## cubic spinel zinc indium sulfide
GGA-PBE results
magnetic moment: 0.00 μB/formula unit

## NiPtIn<sub>2</sub>Sn<sub>2</sub> in P-4m2
r2SCAN meta-GGA results
magnetic moment per formula unit: 0.00 μB

## Pd<sub>4</sub>PbAs<sub>3</sub> in Imm2
r2SCAN meta-GGA results
net moment per formula unit: 0.00 μB

## La<sub>4</sub>N<sub>3</sub>S in R-3m
HSE06 hybrid DFT results
total magnetic moment: 0.00 μB per formula unit

## Nb<sub>7</sub>Ga<sub>24</sub>Bi in P4/mmm
r2SCAN meta-GGA results
magnetic moment: 0.00 μB per formula unit

## MnCo2Ge in Fm-3m
HSE06 hybrid DFT results
net magnetisation per formula unit: 5.32 μB

## Ba<sub>3</sub>In<sub>2</sub>O<sub>4</sub>S<sub>2</sub> in Amm2
r2SCAN+rVV10 results
total magnetic moment: 0.00 μB per formula unit

## antiperovskite tetramanganese nitride
DFT-LDA results
total magnetic moment: 10.88 μB per formula unit

## tetragonal calcium titanate in I4/mcm
r2SCANh results
magnetic moment: 0.00 μB/formula unit

## Hf<sub>3</sub>Cr<sub>2</sub>In<sub>3</sub> in Immm
HSE03 results
remark: not the ground state
total magnetic moment: 6.37 μB/formula unit

## FeNiAl<sub>2</sub> in Fm-3m
r2SCAN meta-GGA results
magnetic moment per formula unit: 0.00 μB

## Ca2CuO3 in Immm
HSE06+D3 results
magnetic moment: 0.00 μB per formula unit